Q: What does r2SCAN meta-GGA give for triclinic CuAg₉Au₂ in P1̄?
A: The cell volume (12 atoms) is 202.6 Å³.

Q: What does r2SCAN+rVV10 give for trigonal Ba₂CdZnO₂Te₂ in P3m1?
A: The cell volume is 213.2 Å³ and the number of atoms in the cell is 8.

Q: What does HSE06 hybrid DFT give for MgTi2C in R3m?
A: The cell volume (hexagonal axes, Z = 3) is 183.2 Å³.

Task: estimate the r2SCAN+D4 result for rhombohedral silver sulfide iodide in R3.
Answer: cell volume (hexagonal axes) 347.2 Å³, number of formula units Z 3 and volume per atom 23.15 Å³

Q: What does DFT (PBEsol) give for trigonal Zr₃Si₅C₈ in P3m1?
A: The cell volume (Z = 1) is 198.6 Å³.

Task: estimate the GFN1-xTB (tight binding) result for Al3P2As in Cm.
Answer: cell volume 514.5 Å³ and number of formula units Z 4

Q: What does HSE06+D3(BJ) give for triclinic Hf₂TiSe₄S₂ in P1̄?
A: The cell volume (9 atoms) is 194.5 Å³.

Q: What does optPBE-vdW give for monoclinic selenium(IV) oxide in C2/c?
A: The cell volume is 191.4 Å³ and the number of formula units Z is 4.

Task: estimate the r2SCAN meta-GGA result for tetragonal VGeO₄ in I4̄.
Answer: cell volume 213.6 Å³ and number of atoms in the cell 12

Task: estimate the r2SCAN+rVV10 result for NpPuTe6 in Amm2.
Answer: cell volume (Z = 2) 490.2 Å³ and volume per atom 30.64 Å³

Q: What does DFT (PBEsol) give for Sc2Au in I4/mmm?
A: The cell volume is 125.0 Å³ and the number of atoms in the cell is 6.

Q: What does r2SCAN meta-GGA give for trigonal Ba₃ScMn₂O₉ in P3̄m1?
A: The cell volume is 189.9 Å³ and the number of formula units Z is 1.

Task: estimate the DFT (PBEsol) result for chalcopyrite copper aluminum telluride.
Answer: cell volume (Z = 4) 430.6 Å³ and volume per atom 26.91 Å³

Q: What does HSE06 hybrid DFT give for La2Ru3CoPb4 in P-4m2?
A: The cell volume (Z = 1) is 230.4 Å³ and the volume per atom is 23.04 Å³.

Task: estimate the MACE-MPA-0 (machine-learned potential) result for rhombohedral In₂Ga₃Sb₅ in R3m.
Answer: cell volume (hexagonal axes) 969.2 Å³ and number of formula units Z 3

Q: What does DFT (PBEsol) give for cubic ZrRuFePb in F4̄3m?
A: The cell volume is 258.8 Å³, the number of formula units Z is 4 and the volume per atom is 16.18 Å³.

Q: What does DFT (PBE) give for tetragonal ZnBeS₂ in I4̄2d?
A: The cell volume is 577.0 Å³ and the number of atoms in the cell is 32.

Task: estimate the DFT (PBEsol) result for tetragonal Mn₂Ag₃ in I4/mmm (remark: not the ground state).
Answer: cell volume (10 atoms) 158.4 Å³

Task: estimate the DFT (PBEsol) result for KU2Te6 in Immm.
Answer: cell volume 582.1 Å³ and number of atoms in the cell 18

Task: estimate the optB88-vdW result for hexagonal PrNi₅ in P6/mmm.
Answer: cell volume 85.02 Å³ and number of formula units Z 1

Q: What does r2SCAN meta-GGA give for tetragonal RuRh₄Al₅ in P4/mmm?
A: The cell volume is 132.0 Å³ and the number of atoms in the cell is 10.

Task: estimate the r2SCAN+rVV10 result for tetragonal NaBa₂La₅Zn₁₆Al₈ in P4/mmm.
Answer: cell volume 697.0 Å³ and number of atoms in the cell 32

Q: What does r2SCAN meta-GGA give for Ag2In2GeS6 in Cc?
A: The cell volume (Z = 4) is 1038 Å³ and the volume per atom is 23.60 Å³.

Task: estimate the r2SCAN meta-GGA result for Co3NiCu8 in P3m1.
Answer: cell volume (Z = 1) 134.9 Å³ and volume per atom 11.24 Å³